Computed values

Y$_8$S$_{11}$ in Cmcm, #63 by r²SCAN -> average Bader volume of Y 14.8 Å3, average Bader volume of S 28.8 Å3
Hg$_2$CdS$_3$ in Cmc2$_1$, #36 by HSE -> electronic dielectric constant 6.67, optical index n 2.58, birefringence magnitude 0.015, sub-gap reflectivity R 0.195, electronic polarisability 23.8 Å³ per formula unit
Sr$_3$Pt$_2$P$_3$ in Cmcm, #63 by r²SCAN -> average Bader charge of Sr 1.42 e, average Bader charge of Pt -0.92 e, average Bader charge of P -0.80 e
Cs2La2CeSe6 in #12 by HSE -> computed minimum direct band gap 2.17 eV, computed energy gap including spin-orbit interaction 2.07 eV
ordered ZnTe$_{0.125}$Se$_{0.875}$ (110) surface in F$\bar{4}$3m, #216, Zn$_4$Se$_4$-terminated, with Zn$_4$TeSe$_3$ beneath, from the bulk band edges by r²SCAN -> surface ionisation energy 5.8 eV
Ba$_2$Pd$_4$BiSb$_3$ in P$\bar{4}$m2, #115 by r2SCAN+rVV10 -> electronic density of states N(E$_F$) with SO coupling 0.47 per eV per atom
Nb$_3$WS$_8$ in C2/m, #12 by rVV10 -> formation energy per atom -1.0 eV per atom
C$_2$H$_6$KN$_4$O$_4$P in Fdd2, #43 by r2SCAN+rVV10 -> F$_{vib}$(50 K) 184 meV/atom, F$_{vib}$(100 K) 183 meV/atom, F$_{vib}$(200 K) 176 meV/atom, F$_{vib}$(298 K) 165 meV/atom, F$_{vib}$(600 K) 109 meV/atom
HoNi2Ge2 in #139 by r²SCAN -> formation energy per atom -0.7 eV per atom
MgCd4Te5 in R3m by HSE06 + SOC -> a-axis electrical conductivity per relaxation time σ/τ of the undoped material at 900 K 0.00037 ×10¹⁸ per Ω m s
LaY$_2$Cu$_3$ in P4/mmm, #123 by r²SCAN -> G 29.8 GPa, Young's modulus of elasticity 78.1 GPa, Poisson's ratio 0.31, density 6.43 g/cm³, K 68.0 GPa, universal elastic anisotropy index 0.03
C10H11NO4S in P-1 by r2SCAN+rVV10 -> electron effective mass m* 14.00 m_0
CuZn$_2$WO$_6$ in P1, #1 by r²SCAN -> elastic stiffness C44 53.6 GPa, elastic stiffness C55 71.5 GPa, elastic stiffness C66 64.5 GPa, elastic stiffness C14 8.0 GPa, elastic stiffness C15 48.0 GPa, elastic stiffness C16 -6.9 GPa
Ba$_8$Si in I4/mmm, #139 by r²SCAN -> plasma frequency ω$_p$ 1.69 eV, rms band velocity at the Fermi level 2.45 ×10⁵ m/s, bulk resistivity × electron mean free path 44.5 ×10⁻¹⁶ Ω m², minimum plasma frequency 1.60 eV, largest principal value of ω$_p$ 1.86 eV, best-axis ρλ 37.8 ×10⁻¹⁶ Ω m²
Sc$_2$TiN$_3$ in Cmmm, #65 by r²SCAN -> N(E) within ~0.4 eV of E$_F$ 0.216 states/eV per atom
Li2GaAlTe4 in I-4 by r2SCAN+rVV10 -> formation energy per atom -0.8 eV per atom